Compound	Symmetry	Functional	Remark	Result	expt.
C12H26Cl2N2O4Pd	P-1	r2SCAN+rVV10	-	∂Eg/∂p 34.1 meV/GPa; calculated band-gap deformation potential dE_g/d ln V -0.55 eV; calculated rate of change of the minimum vertical gap with the natural logarithm of volume -0.74 eV; inverse volume compressibility 16.0 GPa	-
HfAgNaCl6	P-31c	r2SCAN+rVV10	-	∂Eg/∂p -33.9 meV/GPa; calculated band-gap deformation potential dE_g/d ln V 0.82 eV; calculated rate of change of the minimum vertical gap with the natural logarithm of volume 0.91 eV; inverse volume compressibility 24.3 GPa	-
YI3	R-3	r2SCAN+rVV10	-	∂Eg/∂p -294 meV/GPa; calculated band-gap deformation potential dE_g/d ln V 3.45 eV; calculated rate of change of the minimum vertical gap with the natural logarithm of volume 1.90 eV; inverse volume compressibility 11.8 GPa	-
MgBa2F6	P-3m1	r2SCAN	-	∂Eg/∂p 36.2 meV/GPa; calculated band-gap deformation potential dE_g/d ln V -2.87 eV; calculated rate of change of the minimum vertical gap with the natural logarithm of volume -3.84 eV; inverse volume compressibility 79.5 GPa	-
Bi6MgO16S2	C2	r2SCAN	-	∂Eg/∂p -18.8 meV/GPa; calculated band-gap deformation potential dE_g/d ln V 0.90 eV; calculated rate of change of the minimum vertical gap with the natural logarithm of volume 0.59 eV; inverse volume compressibility 47.9 GPa	-
BiGaGeO5	C2/c	r2SCAN	-	∂Eg/∂p 19.3 meV/GPa; calculated band-gap deformation potential dE_g/d ln V -2.47 eV; calculated rate of change of the minimum vertical gap with the natural logarithm of volume -2.60 eV; inverse volume compressibility 128 GPa	-
Ca3NF3	Pm-3m	r2SCAN	-	∂Eg/∂p 27.3 meV/GPa; calculated band-gap deformation potential dE_g/d ln V -2.24 eV; calculated rate of change of the minimum vertical gap with the natural logarithm of volume -2.24 eV; inverse volume compressibility 81.8 GPa	-
manganese selenide	P4/nmm	r2SCAN+rVV10	-	∂Eg/∂p -159 meV/GPa; calculated band-gap deformation potential dE_g/d ln V 3.11 eV; calculated rate of change of the minimum vertical gap with the natural logarithm of volume 3.55 eV; d ln M/d ln V 0.06; inverse volume compressibility 19.5 GPa	-
KNiAl2(PO4)3·2H2O	C2/c	r2SCAN+U	-	∂Eg/∂p 38.0 meV/GPa; calculated band-gap deformation potential dE_g/d ln V -3.17 eV; calculated rate of change of the minimum vertical gap with the natural logarithm of volume -4.14 eV; d ln M/d ln V -0.02; inverse volume compressibility 83.5 GPa	-
olivine iron germanium sulfide	-	r2SCAN	-	∂Eg/∂p -28.4 meV/GPa; calculated band-gap deformation potential dE_g/d ln V 1.94 eV; calculated rate of change of the minimum vertical gap with the natural logarithm of volume 1.55 eV; d ln M/d ln V 0.22; inverse volume compressibility 68.4 GPa	-
C8H12O2	P-1	r2SCAN+rVV10	-	∂Eg/∂p -34.0 meV/GPa; calculated band-gap deformation potential dE_g/d ln V 0.39 eV; calculated rate of change of the minimum vertical gap with the natural logarithm of volume 0.48 eV; inverse volume compressibility 11.5 GPa	-
K2O2	Cmce	r2SCAN	-	∂Eg/∂p 106 meV/GPa; calculated band-gap deformation potential dE_g/d ln V -3.94 eV; calculated rate of change of the minimum vertical gap with the natural logarithm of volume -3.90 eV; inverse volume compressibility 37.2 GPa	-
InBa3Se4Br	I4/mcm	r2SCAN+rVV10	-	∂Eg/∂p -18.2 meV/GPa; calculated band-gap deformation potential dE_g/d ln V 0.68 eV; calculated rate of change of the minimum vertical gap with the natural logarithm of volume -0.92 eV; inverse volume compressibility 37.4 GPa	-
HfNb3P6O24	R3	r2SCAN	-	∂Eg/∂p 9.3 meV/GPa; calculated band-gap deformation potential dE_g/d ln V -0.63 eV; calculated rate of change of the minimum vertical gap with the natural logarithm of volume -0.41 eV; inverse volume compressibility 67.4 GPa	-
W2Ba6ON6	R-3	r2SCAN	-	∂Eg/∂p 1.8 meV/GPa; calculated band-gap deformation potential dE_g/d ln V -0.09 eV; calculated rate of change of the minimum vertical gap with the natural logarithm of volume 0.08 eV; inverse volume compressibility 53.5 GPa	-
SrHfAs2O8	C2/m	r2SCAN	-	∂Eg/∂p 29.7 meV/GPa; calculated band-gap deformation potential dE_g/d ln V -1.41 eV; calculated rate of change of the minimum vertical gap with the natural logarithm of volume -1.41 eV; inverse volume compressibility 47.7 GPa	-
Mo2SrBa3O9	P-3m1	r2SCAN+U	-	∂Eg/∂p -21.7 meV/GPa; calculated band-gap deformation potential dE_g/d ln V 2.06 eV; calculated rate of change of the minimum vertical gap with the natural logarithm of volume 0.75 eV; d ln M/d ln V 0.46; inverse volume compressibility 94.8 GPa	-
indium phosphide	P42/mnm	r2SCAN+rVV10	-	∂Eg/∂p 85.5 meV/GPa; calculated band-gap deformation potential dE_g/d ln V -5.51 eV; calculated rate of change of the minimum vertical gap with the natural logarithm of volume -5.51 eV; inverse volume compressibility 64.4 GPa	InP (F-43m): pressure slope of the gap = 86.3 meV/GPa (single crystal, 1.2e+18 carriers per cm³, 298 K, direct gap, n-type, linear coefficient of quadratic fit, photoluminescence); InP (zincblende, F-43m): bulk modulus = 72.3 GPa
CaZn2As2	P-3m1	r2SCAN	-	∂Eg/∂p 38.8 meV/GPa; calculated band-gap deformation potential dE_g/d ln V -2.52 eV; calculated rate of change of the minimum vertical gap with the natural logarithm of volume -2.52 eV; inverse volume compressibility 65.1 GPa	-
BaYCuTe2Se	Cmcm	r2SCAN+rVV10	-	∂Eg/∂p -53.4 meV/GPa; calculated band-gap deformation potential dE_g/d ln V 2.56 eV; calculated rate of change of the minimum vertical gap with the natural logarithm of volume 0.72 eV; inverse volume compressibility 47.9 GPa	-
ordered Hg0.25Cd0.75S	P-43m	r2SCAN+rVV10	-	∂Eg/∂p 31.1 meV/GPa; calculated band-gap deformation potential dE_g/d ln V -1.95 eV; calculated rate of change of the minimum vertical gap with the natural logarithm of volume -1.95 eV; inverse volume compressibility 62.8 GPa	-
A-site-ordered perovskite Fe4Cu3PrO12	-	r2SCAN+U	4f levels left out; 4f moments left out	∂Eg/∂p -3.9 meV/GPa; calculated band-gap deformation potential dE_g/d ln V 0.82 eV; calculated rate of change of the minimum vertical gap with the natural logarithm of volume 1.05 eV; d ln M/d ln V 0.13; inverse volume compressibility 208 GPa	-
MgAg2SiSe3S	Cm	r2SCAN	-	∂Eg/∂p 55.4 meV/GPa; calculated band-gap deformation potential dE_g/d ln V -3.08 eV; calculated rate of change of the minimum vertical gap with the natural logarithm of volume -2.81 eV; inverse volume compressibility 55.7 GPa	-
MnBiS2Br	C2/m	r2SCAN	-	∂Eg/∂p -3.8 meV/GPa; calculated band-gap deformation potential dE_g/d ln V 0.15 eV; calculated rate of change of the minimum vertical gap with the natural logarithm of volume -0.57 eV; d ln M/d ln V 0.12; inverse volume compressibility 40.5 GPa	-